Simulation summary

PBEsol+SOC run on VFeCo₆ (P6̄m2) (remark: doubtful; another spin order may be lower) finished: total magnetic moment = 7.66 μB/formula unit
optB86b-vdW run on SrHSeBr (C2/m) finished: net moment per formula unit = 0.00 μB
r2SCAN run on Zr₃₁GeN₃₂ (Pm3̄m) finished: magnetic moment per formula unit = 0.00 μB
vdW-DF2 run on CaCu5-type LaCo₅ finished: net magnetic moment = 7.11 μB/formula unit
r2SCAN run on In₈Pb₂Sn (R3̄m) finished: net magnetic moment per f.u. = 0.00 μB
r2SCAN run on Rh₇In₃ (P2₁/m) finished: total magnetic moment = 0.00 μB per formula unit
r²SCAN+U run on maricite sodium nickel orthophosphate (Pnma) finished: magnetic moment = 0.00 μB/formula unit
r2SCAN run on LaMg3N3 (Pc) finished: total spin moment = 0.00 μB per formula unit
r2SCAN run on Ni₂Pd₁₃ (P1̄) finished: total spin moment = 6.70 μB per formula unit
r2SCAN run on ThRuC₂ (Amm2) finished: net magnetic moment = 0.00 μB per formula unit
vdW-DF3-opt2 run on potassium metaantimonate (R3̄) finished: magnetic moment = 0.00 μB/formula unit
HSE06 run on Ge5Si3 (P63mc) finished: net moment = 0.00 μB/formula unit
r2SCAN run on LuMgScTiO₆ (R3̄) finished: net magnetic moment per f.u. = 0.00 μB
WC run on PtAgCuNi (Pmmm) (remark: doubtful) finished: net magnetic moment per f.u. = 0.00 μB
LDA run on MnFePtPd (Cmmm) (remark: another spin order may be lower) finished: magnetic moment = 7.09 μB/formula unit
LDA run on MnVSb₂ (P3̄m1) finished: magnetic moment = 4.06 μB/formula unit